{"compound": "indium pyrosilicate", "space_group": "P2_1/c, No. 14", "method": "r2SCAN", "volume of the unit cell (22 atoms) [Å³]": 262.2, "volume per atom [Å³]": 11.92}
{"compound": "In2BiS", "space_group": "R-3m, No. 166", "method": "r2SCAN", "remark": "doubtful: it relaxed to a cell whose proportions differ from the given one's by over 8%", "volume of the unit cell (hexagonal axes) [Å³]": 317.3, "number of formula units Z": 3}
{"compound": "PbLu5Y6O18", "space_group": "Pm, No. 6", "method": "r2SCAN", "volume of the unit cell (Z = 2) [Å³]": 880.8}
{"compound": "indium(II) oxide", "space_group": "I4/mmm, No. 139", "method": "optB88-vdW", "volume of the unit cell (8 atoms) [Å³]": 153.6, "volume per atom [Å³]": 19.21}
{"compound": "MgNiSiO4 olivine", "method": "r2SCAN+U", "volume of the unit cell (Z = 4) [Å³]": 287.6}
{"compound": "Cr4N3", "space_group": "I4/mmm, No. 139", "method": "PBEsol", "remark": "doubtful", "volume of the unit cell [Å³]": 124.0, "number of atoms in the cell": 14}
{"compound": "Ni2TlSe2", "space_group": "I4/mmm, No. 139", "method": "PET-OMat-S (machine-learned potential)", "remark": "doubtful: it relaxed to a cell whose proportions differ from the given one's by over 8%", "volume of the unit cell [Å³]": 202.9, "number of formula units Z": 2}
{"compound": "Sb4SeS2", "space_group": "R-3m, No. 166", "method": "rVV10", "volume of the unit cell (hexagonal axes, Z = 3) [Å³]": 588.9}
{"compound": "sodium lanthanum titanate", "space_group": "Cmmm, No. 65", "method": "PBE", "volume of the unit cell [Å³]": 237.4, "number of atoms in the cell": 20, "volume per atom [Å³]": 11.87}
{"compound": "TaNbSe5", "space_group": "Pmm2, No. 25", "method": "PBE", "volume of the unit cell (14 atoms) [Å³]": 372.8, "volume per atom [Å³]": 26.63}
{"compound": "UPt2Al3", "space_group": "P6/mmm, No. 191", "method": "r2SCAN", "remark": "not the ground state; doubtful", "volume of the unit cell [Å³]": 105.8, "number of formula units Z": 1}
{"compound": "V2CoAu", "space_group": "P4/mmm, No. 123", "method": "PBEsol", "volume of the unit cell [Å³]": 53.57, "number of formula units Z": 1}
{"compound": "Zr2As", "space_group": "I4/mmm, No. 139", "method": "HSE06", "volume of the unit cell (12 atoms) [Å³]": 234.1}
{"compound": "PtTl4", "space_group": "Im-3m, No. 229", "method": "PBEsol", "volume of the unit cell [Å³]": 280.9, "number of formula units Z": 2}
{"compound": "Pb3GeSn2", "space_group": "P3m1, No. 156", "method": "PBEsol", "volume of the unit cell [Å³]": 215.6, "number of formula units Z": 1}
{"compound": "LaLu3Te4F4", "space_group": "Imm2, No. 44", "method": "vdW-DF-cx", "volume of the unit cell (Z = 2) [Å³]": 503.1}
{"compound": "Ta2NbAlB8", "space_group": "P6/mmm", "method": "r2SCAN", "volume of the unit cell [Å³]": 108.4, "number of atoms in the cell": 12, "volume per atom [Å³]": 9.030}
{"compound": "In2AlSbAs2", "space_group": "I-4m2, No. 119", "method": "PBE", "volume of the unit cell (12 atoms) [Å³]": 353.6}
{"compound": "Ti2SiN4", "space_group": "Cc, No. 9", "method": "PBE", "remark": "doubtful: it relaxed to a cell whose proportions differ from the given one's by over 8%", "volume of the unit cell [Å³]": 330.4, "number of atoms in the cell": 28}
{"compound": "Y2SbO2", "space_group": "Fmmm", "method": "MACE-MPA-0 (machine-learned potential)", "volume of the unit cell [Å³]": 397.5, "number of formula units Z": 4}
{"compound": "tin(IV) dichloride difluoride", "space_group": "I4/mmm, No. 139", "method": "r2SCAN+rVV10", "volume of the unit cell (Z = 2) [Å³]": 236.2}
{"compound": "TiTaCu2", "space_group": "P2/m, No. 10", "method": "SG4", "volume of the unit cell (Z = 1) [Å³]": 57.90}
{"compound": "In2GaSb3", "space_group": "Imm2, No. 44", "method": "MACE-MPA-0 (machine-learned potential)", "volume of the unit cell (12 atoms) [Å³]": 406.3}
{"compound": "NaZn2AlO4", "space_group": "I-42m, No. 121", "method": "LDA", "volume of the unit cell (Z = 2) [Å³]": 181.3, "volume per atom [Å³]": 11.33}